Crystal; Symmetry; System; Method; CBM spin splitting (G0W0, r²SCAN starting point) [eV]; Energy separation between the spin-up and spin-down valence band maxima in single-shot GW starting from r2SCAN [eV]
CrRuP; Pnma, No. 62; start: r²SCAN; G₀W₀@r2SCAN; 0.00; 0.00